Computed values

When a rhombohedral Sb₂Te₃(0001) slab (Te termination above Sb, from the bulk band edges) is calculated with HSE06, the CBM depth below vacuum is 4.28 eV.
When CuIn₅S₈ thiospinel is calculated with r2SCAN (remark: signs depend on the cell's orientation), the d14 coefficient is 0.9 pC/N.
When orthorhombic S₃Tm₂ (Pnma) is calculated with r2SCAN, the Tm–S nearest-neighbor distance is 2.70 Å.
We ran r2SCAN on CaMg2Zn10 (Fmmm) and found that its bare intraband plasma frequency ħω_p is 5.86 eV, its minimum unscreened ħω_p over polarizations is 5.30 eV, its lowest plasmon frequency is 11.72 eV, its quasi-static Q_LSPR (−ε1/ε2) at 633 nm is 1.0, its solar absorptivity of the opaque material is 22 % and its T_lum (film thickness 10 nm) is 15 %.
When the Fm3̄m GeTe(110)/Cmc2₁ BaZnF₄(010) interface is calculated with r2SCAN+rVV10, the interface separation energy is 0.37 J/m2, the shortest interatomic distance across the interface is 3.20 Å and the interfacial dipole is 0.10 eV.
When a tetragonal Ag₂GeHgS₄(101) slab (I4̄2m) (a half layer of Hg termination above S) is calculated with r2SCAN, the specific surface energy is 0.36 J/m2.
When orthorhombic FMn₂O₃ (Amm2) is calculated with r2SCAN+U (remark: without LO-TO splitting), the highest phonon wavenumber at q = 0 (without LO–TO splitting) is 750 cm-1.
When CNb₂Sb MAX phase is calculated with r2SCAN, the mean atomic volume is 16.0 Å³ per atom.
We ran r2SCAN on YTiNO2 (I212121) and found that its static dielectric constant is 124.4.
When Zn2CoPoO6 (C2/c) is calculated with r2SCAN+U, the magnetic moment is 0.30 μ_B/atom.
We ran r2SCAN on tetragonal NiPd₂Pt (P4/mmm) and found that its Js is 0.39 T and its P(EF) is -57 %.
We ran r2SCAN on a C49 Si₂Zr(010) slab (Si termination above Zr) and found that its specific surface energy is 1.84 J/m2.